Calculated properties

crystal & space group & theory & result \\
\hline
RuPdO$_2$ & P2$_1$/m & r²SCAN & unit cell volume (8 atoms) 93.84 Å³ \\
scandium aluminate (ScAlO$_3$) & Cm & GGA-PBEsol & unit cell volume 222.4 Å³; number of formula units Z 4; volume per atom 11.12 Å³ \\
Al2PAs & Cm & r²SCAN & unit cell volume 519.3 Å³; number of formula units Z 6 \\
GaInSb$_2$ & Pmc2$_1$ & SevenNet-l3i5+D3(BJ) (machine-learned potential) & unit cell volume 252.2 Å³; number of atoms in the cell 8 \\